Calculated properties

DFT-r2SCAN gives a vacancy–H defect pair (v(Sn)–H(i)) in rutile SnO2 (P42/mnm) (remark: the host may rearrange around v_Sn–H_i(0); v_Sn–H_i can rearrange into a lower defect) a (0/-2) transition level above the valence band of 0.91 eV.

DFT-r2SCAN predicts that hexagonal ScYSi4CN6 (P63mc) has a 2p orbital population per C atom (occupied states) of 3.9, a C 2p-band center vs. VBM (occupied states) of -3.34 eV, a 2p orbital population per N atom (occupied states) of 4.4 and a N 2p-band center vs. VBM (occupied states) of -3.02 eV.

r²SCAN+rVV10 gives tetragonal InSb (P42/mnm) a formation energy of -0.12 eV atom⁻¹. Experiment gives InSb (zincblende, F-43m) a formation enthalpy of -29.3 kJ/mol (298 K).

BEEF-vdW gives an As-on-Si substitution (As(Si)) in rhombohedral ordered Ge0.75Si0.25 (R-3) (1 in 16) a density of states within about 0.4 eV of the Fermi energy of 0.205 states/eV per atom.

GLLB-SC gives Ga3NP2 (I-4m2) (-3% uniaxial strain along [001]) a calculated smallest direct gap of 1.185 eV.

DFT-r2SCAN predicts that tetragonal Ti4MgN5 (I4/m) has a magnetization M of 0.00 μB per atom.

PBEsol+D3(BJ) gives hexagonal F (P63/m) a volume of 17.1 Å³/atom.

DFT-HSE06 predicts that monoclinic FeZnF5 (P21/c) has a calculated VBM–CBM gap of 4.85 eV.

DFT-r2SCAN gives tetragonal NbInBiO6 (P42nm) a DOS at EF of 0.18 per eV per atom.

r²SCAN+rVV10 predicts that orthorhombic SbBrF8 (Pcca) has a formation energy relative to the convex hull of 0.0 meV per atom, an atomisation energy per atom of 3.02 eV atom⁻¹, a density of 3.94 g/cc and an energy of formation including the spin-orbit interaction of -1.881 eV atom⁻¹. In experiments on SbBrF8 (orthorhombic), the density is 3.65 g/cm³ (single crystal, X-ray density, single-crystal X-ray diffraction). In experiments on SbBrF8 (phase not stated), the formation enthalpy is -1773 kJ/mol.

HSEsol gives hexagonal ordered Ba0.5Sr0.5 (P-6m2) a volume of 59.0 Å³/atom.

r²SCAN with HSE06 band edges gives a Cl-on-O substitution (Cl(O)) in monoclinic Li4SeO5 (C2/c) (site 8f at 0.18 0.33 0.66) a (+1/0) donor level above the valence band of 2.94 eV, a (+1/0) donor level below the conduction band of 1.87 eV, a (0/-1) acceptor level above the valence band of 3.53 eV and a (0/-1) acceptor level below the conduction band of 1.28 eV.